compound; space group; theory; Ziman resistivity ρ_e-ph at T = 77 K (r²SCAN plus SOC correction, if any) [micro-ohm cm]
Zr2CI2; R-3m, #166; the Boltzmann equation for a metal (r2SCAN, scaled by Ziman's formula, with PBEsol's spin-orbit correction); 5.11
Co3SnGe2; P-62m, #189; the Boltzmann equation for a metal (r2SCAN, scaled by Ziman's formula, with PBEsol's spin-orbit correction); 1.23
Y4ThN5; I4/m; the Boltzmann equation for a metal (r2SCAN, scaled by Ziman's formula, with PBEsol's spin-orbit correction); 0.94